First-principles data

Q: What does vdW-DF-cx give for AlSiTe3 (space group P-31m)?
A: The total magnetic moment is 0.00 μB/formula unit.

Q: What does r²SCAN give for ZnInAlS4 (space group I-4)?
A: The total magnetic moment per formula unit is 0.00 μB.

Task: estimate the PBEsol result for LiCaHg (space group No. 187).
Answer: net magnetic moment 0.00 μB per formula unit

Q: What does r²SCANh give for Ca3AlAs3 (space group Pnma)?
A: The net magnetic moment per f.u. is 0.00 Bohr magnetons.

Q: What does r²SCAN+rVV10 give for Co5RuTe12 (space group C2/m)?
A: The magnetic moment is 0.00 μB/formula unit.

Task: estimate the r²SCAN+rVV10 result for MnAu8 (space group I4/mmm).
Answer: net magnetic moment 0.00 μB/formula unit

Task: estimate the PBEsol result for Hf2Mn3Ge (space group No. 194) (remark: other calculations of this phase find no net moment).
Answer: net moment per formula unit 1.00 μB

Q: What does r²SCAN give for Ti2CCl2 (space group No. 164)?
A: The net magnetic moment is 0.00 μB/formula unit.

Q: What does r²SCAN+rVV10 give for NaGaSeS (space group No. 69)?
A: The magnetic moment is 0.00 μB/formula unit.

Task: estimate the PBEsol result for Fe3PbSb2 (space group No. 187) (remark: another spin order may be lower).
Answer: magnetic moment per formula unit 6.50 μB

Q: What does r²SCAN+U+rVV10 give for Na3CuF6 (space group No. 148) (remark: the magnetic order is undecided)?
A: The magnetic moment is 0.00 μB per formula unit.

Q: What does PBE give for β-Fe2PO5?
A: The net moment is 0.00 μB/formula unit.